Simulation summary

orthorhombic La3SbSe2 (Immm) was studied in r²SCAN, where its net magnetic moment equals 0.00 μB per formula unit.
orthorhombic Rh3ScB (Pmm2) was studied in PBEsol, where its net magnetic moment equals 0.00 μB per formula unit.
Within WC, monoclinic Sb2FeAlO6 (C2/m) (remark: doubtful; another spin order may be lower) is found to have a net magnetic moment of 2.50 μB per formula unit.
Within r²SCAN, hexagonal InNaB2N2 (P6_3/mmc) is found to have a net magnetic moment of 0.00 μB per formula unit.
Within r²SCAN, tetragonal ZnCa2Li (P4/mmm) is found to have a net magnetic moment of 0.00 μB per formula unit.
Within r²SCAN, 3R-LiTiS2 (R-3m) is found to have a net magnetic moment of 0.00 μB per formula unit.
Within r2SCAN+U, monoclinic MnCaO2 (C2/c) is found to have a net magnetic moment of 0.00 μB per formula unit.
Within r2SCAN+rVV10, trigonal VInMgCl6 (P312) (remark: another spin order may be lower) is found to have a net magnetic moment of 2.02 μB per formula unit.